DFT results

crystal  space group  functional  result
gray As  -  optB88-vdW  unit cell volume (hexagonal axes) 138.1 Å³; number of atoms in the cell 6
NaK<sub>3</sub>O<sub>2</sub>  #115  DFT (r2SCAN)  unit cell volume 118.6 Å³; number of formula units Z 1
K<sub>16</sub>Si<sub>8</sub>PoSe<sub>7</sub>S<sub>16</sub>  #8  r2SCAN+rVV10  unit cell volume (96 atoms) 2726 Å³
Sr2Ca4TeSeS4  C2  DFT (PBEsol)  unit cell volume (24 atoms) 616.8 Å³
NiCoFe  #107  EAM (force field)  unit cell volume 67.22 Å³; number of formula units Z 2
alpha-CrSr<sub>2</sub>O<sub>4</sub>  #139  SevenNet-l3i5 (machine-learned potential)  unit cell volume (Z = 2) 188.1 Å³
TlI3  C2/m  DFT (r2SCAN)  unit cell volume (16 atoms) 715.0 Å³; volume per atom 44.69 Å³
C40 NbSi<sub>2</sub>  #180  r2SCAN+rVV10  unit cell volume 130.4 Å³; number of atoms in the cell 9; volume per atom 14.49 Å³
Cd<sub>3</sub>Cs<sub>2</sub>N<sub>2</sub>S  #191  PET-OMat-S (machine-learned potential)  unit cell volume (8 atoms) 304.6 Å³
Pd<sub>3</sub>ScMg<sub>2</sub>  #123  MACE-MPA-0 (machine-learned potential)  unit cell volume (Z = 1) 100.9 Å³; volume per atom 16.81 Å³
CdBi<sub>2</sub>Te<sub>4</sub>  #166  r2SCAN+rVV10  unit cell volume (hexagonal axes) 690.5 Å³; number of formula units Z 3; volume per atom 32.88 Å³
Mg<sub>4</sub>CaBaAs<sub>4</sub>  #67  hybrid DFT (HSE06)  unit cell volume 979.4 Å³; number of formula units Z 4
Ag3Sb  Pm-3m  optB88-vdW  unit cell volume (Z = 1) 80.01 Å³
CuZnAu<sub>4</sub>Cd<sub>2</sub>Ba<sub>2</sub>  #21  DFT (PBEsol)  unit cell volume 463.3 Å³; number of formula units Z 2
VMnAgO<sub>4</sub>  #62  r2SCAN+U  unit cell volume 350.6 Å³; number of formula units Z 4
SSeSn4Te2  R-3m, #166  r2SCAN+rVV10  unit cell volume (hexagonal axes, 24 atoms) 681.3 Å³
Ag<sub>2</sub>PAs<sub>2</sub>Br  #31  PET-OMat-S (machine-learned potential)  unit cell volume 310.4 Å³; number of atoms in the cell 12; volume per atom 25.86 Å³
WK<sub>2</sub>O<sub>4</sub>  #12  AM05  unit cell volume (28 atoms) 529.2 Å³
In3Ga3Sb2As3P  Cm  r2SCAN+D3(BJ)-ATM  unit cell volume (24 atoms) 639.9 Å³; volume per atom 26.66 Å³
VTaLi<sub>2</sub>O<sub>6</sub>  #146  PBE+U  unit cell volume (hexagonal axes) 310.1 Å³; number of atoms in the cell 30
Hf<sub>2</sub>Mg<sub>2</sub>SrO<sub>7</sub>  #139  DFT (PBEsol)  unit cell volume (Z = 2) 296.8 Å³; volume per atom 12.37 Å³
Al2PSb  Ima2  SevenNet-0 (machine-learned potential)  unit cell volume 793.8 Å³; number of atoms in the cell 32
δ-WN  -  SevenNet-l3i5 (machine-learned potential)  unit cell volume (Z = 1) 20.79 Å³; volume per atom 10.39 Å³
MnTbO<sub>3</sub>  #62  r2SCAN+D4  unit cell volume 225.2 Å³; number of formula units Z 4